DFT results

r²SCAN predicts that Sc3Pt4Sn2 (P-62m, No. 189) has an atomic volume of 19.2 Å3/atom.